DFT results

GGA-PBEsol gives CaPdTe (space group I41md) a unit cell volume of 293.0 Å³ and a number of formula units Z of 4.
r²SCAN gives KAg₂SbS₄ (space group I4̄2m) a conventional cell volume (Z = 2) of 406.1 Å³.
GGA-PBEsol gives NiHg (space group Pm3̄m) a unit cell volume of 29.69 Å³ and a number of formula units Z of 1.
r²SCAN gives LiNiAlBr₆ (space group R3) a cell volume V (hexagonal axes, Z = 3) of 692.8 Å³.
SCAN predicts that HfSiC₂ (space group P6₃mc) has a volume of the conventional unit cell (Z = 2) of 103.7 Å³.
SevenNet-l3i5 (machine-learned potential) gives Fe2Pt3Co3 (space group P4mm) a volume of the unit cell (8 atoms) of 102.1 Å³ and a volume per atom of 12.76 Å³.
PET-MAD-S 1.6 (machine-learned potential) predicts that NaLiGe₂ (space group Imm2) has a cell volume V of 215.8 Å³ and a number of formula units Z of 2.
GGA-PBE predicts that defect chalcopyrite CdIn2Te4 (space group I-4) has a cell volume V (14 atoms) of 521.3 Å³.
RPBE gives PtCdPb (space group P-43m) a cell volume of 304.2 Å³ and a number of formula units Z of 4.
optB86b-vdW gives rhombohedral NdOF (space group R-3m) a unit cell volume (hexagonal axes) of 268.6 Å³, a number of formula units Z of 6 and a volume per atom of 14.92 Å³.
r²SCAN+U gives NiMo₂O₆ (space group C2/m) a cell volume V of 196.4 Å³ and a number of atoms in the cell of 18.
HSE predicts that Rb₂GeClBr₅ (space group I4mm) has a unit-cell volume (Z = 2) of 598.2 Å³.
HSE06+D3 gives BiPt2P7F24 (space group R3m) a volume of the conventional unit cell (hexagonal axes) of 1730 Å³, a number of formula units Z of 3 and a volume per atom of 16.96 Å³.
GGA-PBE gives CoAsS (space group P213) a volume of the conventional unit cell of 173.8 Å³, a number of formula units Z of 4 and a volume per atom of 14.48 Å³.
GGA-PBEsol gives barium selenide (space group Pm3̄m) a conventional cell volume (2 atoms) of 60.27 Å³.
GGA-PBE gives AlB2-type molybdenum diboride a unit cell volume of 26.41 Å³, a number of formula units Z of 1 and a volume per atom of 8.802 Å³.
PET-OMAD-S (machine-learned potential) predicts that YGa₂ (space group P6/mmm) has a volume of the conventional unit cell of 60.53 Å³ and a number of formula units Z of 1.
r²SCAN predicts that Mg2Au (space group C2/m) has a cell volume V of 110.9 Å³ and a number of formula units Z of 2.
HSE predicts that NiSn₂ (space group Fm3̄m) has a volume of the conventional unit cell of 239.0 Å³, a number of formula units Z of 4 and a volume per atom of 19.92 Å³.
r²SCAN gives V₄AuGa (space group Cmmm) a cell volume (Z = 2) of 174.8 Å³.
PET-OMAD-S (machine-learned potential) predicts that In₃Al₂P₄Sb (space group R3m) has a cell volume (hexagonal axes) of 744.2 Å³ and a number of atoms in the cell of 30.
r²SCAN gives TaNbVIr3Ge3 (space group Imm2) a volume of the conventional unit cell (Z = 2) of 312.1 Å³ and a volume per atom of 17.34 Å³.
GGA-PBEsol predicts that Y₃AuAl₃Ge₂ (space group P6̄2m) has a volume of the unit cell of 178.2 Å³, a number of formula units Z of 1 and a volume per atom of 19.80 Å³.
GGA-PBEsol gives AgNiAsCl (space group R3m) a conventional cell volume (hexagonal axes) of 212.2 Å³ and a number of atoms in the cell of 12.
r²SCAN gives Sr₃TaO₆ (space group P2₁/c) a conventional cell volume (Z = 2) of 305.0 Å³ and a volume per atom of 15.25 Å³.
r²SCAN+rVV10 predicts that Ba₃V₂O₅I₂ (space group I4/mmm) has a unit-cell volume of 481.7 Å³ and a number of formula units Z of 2.
r²SCAN0 gives NaNdF4 (space group P3) a volume of the unit cell (18 atoms) of 234.2 Å³ and a volume per atom of 13.01 Å³.
r²SCAN predicts that Hf4WN4 (space group I4/m) has a volume of the conventional unit cell (18 atoms) of 219.3 Å³ and a volume per atom of 12.19 Å³.
r²SCAN gives Li₃LaN₂ (space group Ia3̄) a volume of the conventional unit cell (96 atoms) of 1268 Å³ and a volume per atom of 13.21 Å³.
r²SCAN+SOC predicts that W₅Ru₃ (space group P4̄m2) has a unit cell volume (8 atoms) of 121.4 Å³.
r²SCAN+rVV10 predicts that C₁₄H₁₇F₂NO₄ (space group P1̄) has a cell volume V of 634.6 Å³, a number of formula units Z of 2 and a volume per atom of 8.350 Å³.
MACE-MPA-0 (machine-learned potential) predicts that MoNi₂Si₃ (space group R3m) has a conventional cell volume (hexagonal axes) of 250.0 Å³, a number of atoms in the cell of 18 and a volume per atom of 13.89 Å³.